Computed values

crystal & space group & system & method & remark & result \\
\hline
monoclinic Na2Cr(CO3)(PO4) & P2_1/m & - & r2SCAN+U shifted to the HSE06 gap & - & E_onset (direct absorption, α = 1/μm) 5.52 eV; calculated absorption onset relative to the band gap 0.22 eV; E_onset (direct absorption, α = 10/μm) 6.07 eV; direct optical absorption coefficient α at λ = 589 nm 0.00 per μm; theoretical maximum power conversion efficiency of a 0.5 μm thick solar cell from direct absorption 0.0 % \\
orthorhombic Mn2PtAl & Cmcm & - & r2SCAN & - & calculated density 9.60 g/cm^3; decomposition energy ΔEd (compound minus competing phases) -3 meV/atom; cohesive energy 4.57 eV per atom; Fermi-level density of states 0.44 per eV per atom \\
tetragonal Hf3RhIr2 & P4/mmm & - & r2SCAN & - & Hf 5d orbital occupancy per atom 2.9; band center ε_5d − EF of occupied Hf states -3.55 eV; Rh 4d orbital occupancy per atom 8.3; band center ε_4d − EF of occupied Rh states -3.36 eV; Ir 5d orbital occupancy per atom 8.0; band center ε_5d − EF of occupied Ir states -3.65 eV \\
monoclinic Sr5SeS4 & C2/m & Se-site vacancy & r2SCAN+rVV10 with HSE06 band edges & further charges may be stable & emission bandwidth at room temperature for electron capture by a center of charge +2 0.40 eV \\
pyrochlore lutetium stannate & - & - & r2SCAN & no self-trapped carrier was found & stabilization energy due to electron self-trapping 0.00 eV; electron self-trapping energy at a metal or metalloid site 0.00 eV \\
orthorhombic Sc4PS3 & Cmmm & - & r2SCAN & - & ρλ product along the least favorable axis 15.5 ×10⁻¹⁶ Ω m² \\
monoclinic MnNbCl6 & C2/c & - & r2SCAN+U+rVV10 & - & EFG tensor eigenvalue Vzz for Mn -2.05 ×10²¹ V/m²; ηQ(Mn) 0.30; size of the Mn NMR quadrupolar coupling CQ 16.3 MHz; highest nuclear quadrupole resonance frequency of manganese 4.82 MHz; EFG tensor eigenvalue Vzz for Nb 11.4 ×10²¹ V/m²; ηQ(Nb) 0.08 \\
trigonal YAuSb & P3m1 & - & r2SCAN+rVV10 & - & reflectance at 450 nm 41 %; reflectance at 550 nm 45 %; reflectance at 633 nm 43 %; reflectance at 650 nm 43 % \\